| Formula | Space group | Theory | Remark | Result |
|---|---|---|---|---|
| Cd2Hg2Se3Te | Pm | PET-MAD-S 1.6 (machine-learned potential) | - | unit cell volume (8 atoms) 246.2 Å³ |
| ordered CdSe$_{0.375}$Te$_{0.625}$ | #6 | bond-order (force field) | - | volume of the conventional unit cell 503.6 Å³; number of atoms in the cell 16; volume per atom 31.47 Å³ |
| TiV$_{5}$ | #164 | OFR2 | - | cell volume V (Z = 1) 82.02 Å³ |
| SrPdAu$_{4}$ | #216 | HISS+SOC | - | cell volume 479.9 Å³; number of formula units Z 4; volume per atom 19.99 Å³ |
| zinc-blende ZnSe | F-43m | DFT (PBEsol) | - | volume of the conventional unit cell (Z = 4) 178.4 Å³; volume per atom 22.31 Å³ |
| SrPbGe2O6 | P4/mmm | DFT (PBEsol) | - | volume of the unit cell 112.3 Å³; number of atoms in the cell 10 |
| Ca$_{2}$AuAg | #123 | r2SCAN meta-GGA | - | conventional cell volume 96.35 Å³; number of formula units Z 1 |
| SrNiIrB$_{2}$ | #119 | r2SCAN meta-GGA | - | unit cell volume 149.2 Å³; number of atoms in the cell 10; volume per atom 14.92 Å³ |
| BSe | R-3m | r2SCAN meta-GGA | - | cell volume V (hexagonal axes) 205.4 Å³; number of atoms in the cell 12 |
| LiGd$_{2}$Ru | #225 | r2SCAN meta-GGA | - | volume of the conventional unit cell (16 atoms) 343.0 Å³; volume per atom 21.44 Å³ |
| LaInI$_{4}$ | #38 | r2SCAN+rVV10 | - | volume of the conventional unit cell (24 atoms) 985.0 Å³ |
| Na$_{2}$Li$_{2}$SnO$_{4}$ | #2 | DFT (PBEsol) | doubtful: it relaxed to a cell whose proportions differ from the given one's by over 8% | conventional cell volume 107.2 Å³; number of atoms in the cell 9 |
| ZrIrAs | Pnma | r2SCAN meta-GGA | - | unit cell volume (12 atoms) 199.6 Å³; volume per atom 16.63 Å³ |
| InSbTe$_{3}$ | #9 | PET-OMAD-S (machine-learned potential) | - | volume of the unit cell (Z = 4) 686.7 Å³ |
| YZrSi$_{2}$O$_{3}$N$_{3}$ | #9 | r2SCAN meta-GGA | - | volume of the unit cell 468.0 Å³; number of atoms in the cell 40; volume per atom 11.70 Å³ |
| BaMgSn$_{2}$Te$_{4}$ | #10 | PET-OMAD-S (machine-learned potential) | - | unit cell volume (8 atoms) 263.7 Å³ |